First-principles data

* Ti2PtNiSn2 (R3m): DFT-PBEsol volume of the unit cell (hexagonal axes) 327.2 Å³, number of atoms in the cell 18
* La₂CoVS₆ (lanthanum cobalt vanadium sulfide) (P4/mmm): DFT-PBEsol cell volume V 184.2 Å³, number of atoms in the cell 10, volume per atom 18.42 Å³
* Sc₃GaN₄ (scandium gallium nitride) (C2/c): DFT-r2SCAN volume of the conventional unit cell 352.3 Å³, number of formula units Z 4, volume per atom 11.01 Å³
* ScGa₅As (scandium gallium arsenide) (Cm): DFT-r2SCAN unit cell volume 2785 Å³, number of formula units Z 20
* Mn₂Ga₂Sn intermetallic (P-3m1): DFT-PBEsol unit cell volume (Z = 1) 80.75 Å³
* Ti3Sn (Pm-3m): DFT-PBEsol unit cell volume 69.43 Å³, number of atoms in the cell 4
* Cd₃SbBrCl₂ (Pm): MACE-MPA-0 (machine-learned potential) unit cell volume 252.4 Å³, number of atoms in the cell 7, volume per atom 36.06 Å³
* Na₂HgMnCl₆ (sodium mercury manganese chloride) (R3): DFT-PBEsol unit cell volume (hexagonal axes, Z = 3) 704.5 Å³, volume per atom 23.48 Å³
* HoB12H12 (C2/c): DFT-r2SCAN unit cell volume 1018 Å³, number of formula units Z 4, volume per atom 10.18 Å³
* Ti₃RhIr₈ intermetallic (P2/m): r²SCAN+rVV10 volume of the conventional unit cell 169.4 Å³, number of formula units Z 1
* Pd₄AuCuSn₂ intermetallic (Amm2): SOGGA volume of the unit cell (16 atoms) 250.1 Å³
* HfTi2NbC4 (P2/m): DFT-r2SCAN volume of the conventional unit cell 88.08 Å³, number of formula units Z 1
* Sr₃P₄ (strontium phosphide) (Fdd2): DFT-r2SCAN unit-cell volume 1463 Å³, number of atoms in the cell 56, volume per atom 26.12 Å³
* RuV₂₆N₂₇ (ruthenium vanadium nitride) (P-6m2): DFT-r2SCAN cell volume V 460.6 Å³, number of formula units Z 1, volume per atom 8.530 Å³
* Li₂RuIn intermetallic (F-43m): DFT-r2SCAN unit cell volume (Z = 4) 246.3 Å³, volume per atom 15.39 Å³
* La2ZrO5 (C2/m): DFT-r2SCAN unit cell volume (32 atoms) 517.8 Å³